When non-crystalline titanium zirconium oxide (Ti0.51Zr0.49O2) is calculated with r2SCAN+rVV10 (remark: a learned potential made the glass), the ρ is 4.796 g cm⁻³, the tensile modulus is 133.706 GPa, the average cation coordination number is 6.245, the mean bond distance is 2.053 Å and the energy of formation is -3.476 eV per atom. When N6 Re3 Sc1 (Cm, #8) is calculated with DFT-r2SCAN, the mass density is 9.91 g cm⁻³, the decomposition energy (negative if stable) is 246 meV/atom and the E_coh per atom is 5.93 eV per atom. We ran DFT-r2SCAN on Fe4 Ni3 (P-1, #2) and found that its mass density is 8.39 g cm⁻³. When Ga2AsP (Pca21) (2 + 2 superlattice) is calculated with DFT-HSE06, the mass density is 4.712 g cm⁻³, the mean distance to the closest neighbouring atom is 2.388 Å, the unit cell dimension a is 6.799 Å, the cell parameter along the b axis is 7.864 Å, the unit cell dimension c is 6.468 Å and the mean separation ⟨d⟩ between phosphorus and its 4 closest neighbors is 2.375 Å. We ran DFT-r2SCAN on F6 K2 Os1 (P-3m1, #164) and found that its mass density is 4.79 g cm⁻³. When Fe3 Ga1 Mn1 (P21/m, #11) is calculated with DFT-r2SCAN, the mass density is 7.69 g cm⁻³, the decomposition energy (negative if stable) is 82 meV/atom, the E_coh per atom is 4.05 eV per atom and the D(EF) is 0.53 per eV per atom. When NbNi (P4/mmm) is calculated with DFT-r2SCAN, the mass density is 8.981 g cm⁻³, the mean distance to the closest neighbouring atom is 2.700 Å, the unit cell dimension a is 2.720 Å, the unit cell dimension c is 3.789 Å and the mean separation ⟨d⟩ between nickel and its 14 closest neighbors is 2.861 Å. When Mg4 Pt5 Sc1 (P4/mmm, #123) is calculated with DFT-r2SCAN (remark: elastically unstable), the mass density is 11.6 g cm⁻³. We ran DFT-r2SCAN on ordered Bi2Te0.5S2.5 (P21/m, #11) and found that its mass density is 6.46 g cm⁻³, its decomposition energy (negative if stable) is 5 meV/atom and its E_coh per atom is 3.02 eV per atom. We ran DFT-r2SCAN on a configurationally random alloy of Gd0.75Y0.25TaO4 (C2/c, #15) and found that its mass density is 8.50 g cm⁻³ and its volume in excess of the Vegard's law prediction is 0.0 %. When C5H10N2F2 (C2/c, #15) is calculated with r2SCAN+rVV10, the mass density is 1.48 g cm⁻³, the decomposition energy (negative if stable) is 262 meV/atom and the E_coh per atom is 4.24 eV per atom. When Bi3AsSe3 (P21/m) is calculated with DFT-r2SCAN, the mass density is 7.20 g cm⁻³, the decomposition energy (negative if stable) is 50 meV/atom and the E_coh per atom is 2.74 eV per atom. We ran r2SCAN+rVV10 on non-crystalline Te-Ge-As (25 at.% Ge and 7 at.% As, balance Te) (remark: a learned potential made the glass) and found that its ρ is 5.346 g cm⁻³, its tensile modulus is 19.724 GPa, its mean coordination is 2.630, its mean bond distance is 2.666 Å and its energy of formation is 0.071 eV per atom. We ran r2SCAN+rVV10 on non-crystalline silicon phosphorus aluminum oxide (P/(Si+P+Al) = 0.23, Al/(Si+P+Al) = 0.1) (remark: a learned potential made the glass; the cells have voids) and found that its ρ is 2.32 g cm⁻³. We ran DFT-r2SCAN on Y2CrPt3Si4 (P-4m2) and found that its mass density is 9.028 g cm⁻³, its mean distance to the closest neighbouring atom is 2.567 Å, its unit cell dimension a is 4.079 Å, its unit cell dimension c is 10.25 Å and its average Cr-site bond length (4 nearest neighbors) is 2.483 Å. We ran DFT-r2SCAN on Mn1 O6 Ta3 (Immm, #71) and found that its mass density is 9.89 g cm⁻³, its decomposition energy (negative if stable) is 35 meV/atom, its E_coh per atom is 7.00 eV per atom and its D(EF) is 0.20 per eV per atom. We ran DFT-r2SCAN on As2 Mg1 Zn2 (P-3m1, #164) and found that its mass density is 5.33 g cm⁻³, its decomposition energy (negative if stable) is -20 meV/atom and its E_coh per atom is 2.51 eV per atom. We ran r2SCAN+rVV10 on non-crystalline aluminum silicon titanium oxide (Si/(Al+Si+Ti) = 0.27, Ti/(Al+Si+Ti) = 0.14) (remark: a learned potential made the glass) and found that its ρ is 2.945 g cm⁻³, its tensile modulus is 111.195 GPa, its average cation coordination number is 4.462, its mean bond distance is 1.780 Å and its energy of formation is -3.117 eV per atom. When La1 Ni5 Si2 (Immm, #71) is calculated with DFT-r2SCAN, the mass density is 7.32 g cm⁻³, the decomposition energy (negative if stable) is 59 meV/atom, the E_coh per atom is 5.08 eV per atom and the D(EF) is 0.51 per eV per atom. We ran DFT-r2SCAN on Au1 Gd3 O6 (P-1, #2) and found that its mass density is 9.01 g cm⁻³, its decomposition energy (negative if stable) is -14 meV/atom and its E_coh per atom is 6.16 eV per atom. We ran DFT-r2SCAN on Nb6 Pd1 Rh1 (Pm-3, #200) and found that its mass density is 9.25 g cm⁻³, its decomposition energy (negative if stable) is 13 meV/atom, its E_coh per atom is 6.23 eV per atom and its D(EF) is 0.82 per eV per atom. When Ag1 Hf1 Sc1 Te4 (Imma, #74) is calculated with DFT-r2SCAN, the mass density is 6.440 g cm⁻³, the mean distance to the closest neighbouring atom is 2.796 Å, the unit cell dimension a is 8.439 Å, the cell parameter along the b axis is 8.542 Å, the unit cell dimension c is 12.04 Å and the average Te-site bond length (4 nearest neighbors) is 2.878 Å. We ran DFT-r2SCAN on N1 Ta2 Zr1 (P4/nmm, #129) and found that its mass density is 12.61 g cm⁻³, its decomposition energy (negative if stable) is 36 meV/atom, its E_coh per atom is 7.51 eV per atom and its D(EF) is 0.62 per eV per atom. When ordered MgIn2Se0.5S3.5 (P-1, #2) is calculated with r2SCAN+rVV10, the mass density is 4.29 g cm⁻³ and the E_coh per atom is 3.78 eV per atom.